triclinic C10H10O5Pb [P-1, triclinic]; r²SCAN+rVV10; mh* at 17° from [01−1]: 1.1 mₑ; valence-band hole effective mass at an angle of 8° to the reciprocal axis a*: 2.7 mₑ; mh* at 6° from [011]: 5.5 mₑ
Cs2Zn2Si8O19 [C2]; r2SCAN meta-GGA; hole effective mass along the b axis: 3.7 mₑ; hole effective mass along the a axis: 15 mₑ
tetragonal AlGaSe4Zn [I-4, tetragonal]; r2SCAN meta-GGA; ab-plane hole mass: 0.92 mₑ; mh* along c: 0.93 mₑ
monoclinic Sn3(PO4)2 (tin(II) phosphate) [P21/c, monoclinic]; r2SCAN meta-GGA; mh* at 2° from [101]: 1.1 mₑ; hole effective mass along the b axis: 2.1 mₑ; mh* at 24° from [10−1]: 2.9 mₑ
SbOF [Pnma]; r²SCAN+rVV10; hole effective mass along the a axis: 1.4 mₑ; mh* along c: 4.2 mₑ; hole effective mass along the b axis: 16 mₑ
orthorhombic BeCdSe2 [Pna21, orthorhombic]; r2SCAN meta-GGA; hole effective mass along the a axis: 0.58 mₑ; hole effective mass along the b axis: 0.98 mₑ; mh* along c: 1.5 mₑ
LiMg(NH3)2(BH4)3 [P63/m]; r2SCAN meta-GGA; ab-plane hole mass: 4.5 mₑ; mh* along c: 5.1 mₑ
trigonal Br6GeSn2 [P-3m1, trigonal]; r²SCAN+rVV10; ab-plane hole mass: 2.9 mₑ; mh* along c: 5.0 mₑ
tetragonal K4O12PaPu3 [I4/mmm, tetragonal]; r2SCAN meta-GGA; ab-plane hole mass: 39 mₑ
trigonal CaCl6MnTl [P-3, trigonal]; r²SCAN+U+rVV10; ab-plane hole mass: 3.7 mₑ; mh* along c: 4.5 mₑ
orthorhombic Ba2InSe5Ti [Cmc21, orthorhombic]; r²SCAN+rVV10; hole effective mass along the a axis: 1.7 mₑ
rhombohedral F10Pb4Sn [R-3m, rhombohedral]; r2SCAN meta-GGA; ab-plane hole mass: 2.4 mₑ